compound  symmetry  functional  result
LuRhSn  P-62m  r²SCAN  energy above the hull (EAH) 0.0 meV atom⁻¹; energy of cohesion 5.27 eV/atom; DOS at EF 0.53 per eV per atom; unrenormalized Sommerfeld coefficient γ0 3.78 mJ/(mol K²); density 10.97 g/cc; E_form (SOC) -0.923 eV/atom
Nb₅VRu₄  P4/mmm  r²SCAN  energy above the hull (EAH) 71 meV atom⁻¹; energy of cohesion 6.43 eV/atom; DOS at EF 0.96 per eV per atom; unrenormalized Sommerfeld coefficient γ0 22.7 mJ/(mol K²); density 9.70 g/cc
CaLa2Sn5  Cmcm  r²SCAN  energy above the hull (EAH) 5 meV atom⁻¹; energy of cohesion 4.01 eV/atom; DOS at EF 0.46 per eV per atom; unrenormalized Sommerfeld coefficient γ0 8.72 mJ/(mol K²); density 6.59 g/cc; E_form (SOC) -0.730 eV/atom
La₅Co₂Al₃  Cmcm  r²SCAN  energy above the hull (EAH) 38 meV atom⁻¹; energy of cohesion 4.27 eV/atom; DOS at EF 0.89 per eV per atom; unrenormalized Sommerfeld coefficient γ0 20.9 mJ/(mol K²); density 5.82 g/cc
HfZrRhPd  F-43m  r²SCAN  energy above the hull (EAH) 103 meV atom⁻¹; energy of cohesion 6.11 eV/atom; DOS at EF 0.83 per eV per atom; unrenormalized Sommerfeld coefficient γ0 7.80 mJ/(mol K²); density 11.12 g/cc; E_form (SOC) -0.712 eV/atom
Ba3Mg7Ga4  C2/m  r²SCAN  energy above the hull (EAH) 52 meV atom⁻¹; energy of cohesion 2.36 eV/atom; DOS at EF 0.53 per eV per atom; unrenormalized Sommerfeld coefficient γ0 17.6 mJ/(mol K²); density 3.78 g/cc
VRhAu  Cmcm  r²SCAN  energy above the hull (EAH) 74 meV atom⁻¹; energy of cohesion 4.74 eV/atom; DOS at EF 0.60 per eV per atom; unrenormalized Sommerfeld coefficient γ0 4.26 mJ/(mol K²); density 12.95 g/cc; E_form (SOC) -0.232 eV/atom
NdCo₂Ge₂  I4/mmm  r²SCAN  energy above the hull (EAH) 0.0 meV atom⁻¹; DOS at EF 0.54 per eV per atom; unrenormalized Sommerfeld coefficient γ0 6.40 mJ/(mol K²); density 8.13 g/cc; net moment of the non-4f electrons 0.00 μB per formula unit
SnSiP₃  Pnma  r²SCAN  energy above the hull (EAH) 32 meV atom⁻¹; energy of cohesion 3.70 eV/atom; DOS at EF 0.25 per eV per atom; unrenormalized Sommerfeld coefficient γ0 2.95 mJ/(mol K²); density 3.74 g/cc; E_form (SOC) -0.080 eV/atom
Li₂MnInS₄  P2/m  r²SCAN  energy above the hull (EAH) 55 meV atom⁻¹; energy of cohesion 3.67 eV/atom; DOS at EF 0.22 per eV per atom; unrenormalized Sommerfeld coefficient γ0 4.24 mJ/(mol K²); density 3.68 g/cc
Mg₅Rh₆Sn  Cmmm  r²SCAN  energy above the hull (EAH) 0.0 meV atom⁻¹; energy of cohesion 4.28 eV/atom; DOS at EF 0.35 per eV per atom; unrenormalized Sommerfeld coefficient γ0 10.0 mJ/(mol K²); density 7.91 g/cc; E_form (SOC) -0.570 eV/atom
HfBi  Cmcm  r²SCAN  energy above the hull (EAH) 0.0 meV atom⁻¹; energy of cohesion 4.57 eV/atom; DOS at EF 0.49 per eV per atom; unrenormalized Sommerfeld coefficient γ0 2.30 mJ/(mol K²); density 13.06 g/cc; E_form (SOC) -0.225 eV/atom
Zr₄Cu₃P₈  P-4m2  r²SCAN  energy above the hull (EAH) 25 meV atom⁻¹; energy of cohesion 5.01 eV/atom; DOS at EF 0.26 per eV per atom; unrenormalized Sommerfeld coefficient γ0 9.0 mJ/(mol K²); density 5.66 g/cc
La₃Ni₂Ga₃  C2/m  r²SCAN  energy above the hull (EAH) 45 meV atom⁻¹; energy of cohesion 4.29 eV/atom; DOS at EF 0.69 per eV per atom; unrenormalized Sommerfeld coefficient γ0 12.96 mJ/(mol K²); density 6.92 g/cc
CaMg₃Cu₈  R3m  r²SCAN  energy above the hull (EAH) 4 meV atom⁻¹; energy of cohesion 3.32 eV/atom; DOS at EF 0.40 per eV per atom; unrenormalized Sommerfeld coefficient γ0 11.4 mJ/(mol K²); density 5.83 g/cc
Y₃NiGa₃Sn₂  P-62m  r²SCAN  energy above the hull (EAH) 75 meV atom⁻¹; energy of cohesion 4.23 eV/atom; DOS at EF 0.53 per eV per atom; unrenormalized Sommerfeld coefficient γ0 11.16 mJ/(mol K²); density 6.60 g/cc; E_form (SOC) -0.666 eV/atom
MgRuAl₁₁  C2/m  r²SCAN  energy above the hull (EAH) 80 meV atom⁻¹; energy of cohesion 3.76 eV/atom; DOS at EF 0.42 per eV per atom; unrenormalized Sommerfeld coefficient γ0 12.7 mJ/(mol K²); density 3.28 g/cc
Hf4GePN2  P-6m2  r²SCAN  energy above the hull (EAH) 124 meV atom⁻¹; energy of cohesion 6.65 eV/atom; DOS at EF 0.24 per eV per atom; unrenormalized Sommerfeld coefficient γ0 4.40 mJ/(mol K²); density 11.77 g/cc; E_form (SOC) -1.365 eV/atom
Sr₅In  C2/m  r²SCAN  energy above the hull (EAH) 44 meV atom⁻¹; energy of cohesion 2.08 eV/atom; DOS at EF 0.71 per eV per atom; unrenormalized Sommerfeld coefficient γ0 10.02 mJ/(mol K²); density 3.15 g/cc
La₆GaSn₂  P-62m  r²SCAN  energy above the hull (EAH) 0.0 meV atom⁻¹; energy of cohesion 4.34 eV/atom; DOS at EF 0.69 per eV per atom; unrenormalized Sommerfeld coefficient γ0 14.67 mJ/(mol K²); density 6.27 g/cc; E_form (SOC) -0.687 eV/atom
PtZnAl₂  Cmcm  r²SCAN  energy above the hull (EAH) 126 meV atom⁻¹; energy of cohesion 4.18 eV/atom; DOS at EF 0.22 per eV per atom; unrenormalized Sommerfeld coefficient γ0 2.08 mJ/(mol K²); density 8.37 g/cc; E_form (SOC) -0.589 eV/atom
CuPdSe  C2/m  r²SCAN  energy above the hull (EAH) 108 meV atom⁻¹; energy of cohesion 3.67 eV/atom; DOS at EF 0.53 per eV per atom; unrenormalized Sommerfeld coefficient γ0 3.75 mJ/(mol K²); density 8.45 g/cc
La3Mg2Au3Sn  Amm2  r²SCAN  energy above the hull (EAH) 0.0 meV atom⁻¹; energy of cohesion 4.00 eV/atom; DOS at EF 0.54 per eV per atom; unrenormalized Sommerfeld coefficient γ0 11.52 mJ/(mol K²); density 8.56 g/cc; E_form (SOC) -0.832 eV/atom
Sc₃CrC₃  Cmcm  r²SCAN  energy above the hull (EAH) 20 meV atom⁻¹; energy of cohesion 6.01 eV/atom; DOS at EF 0.34 per eV per atom; unrenormalized Sommerfeld coefficient γ0 5.60 mJ/(mol K²); density 3.95 g/cc